DFT results

BaAgW2O8 (P-1) by r2SCAN → cell volume (Z = 1) 183.2 Å³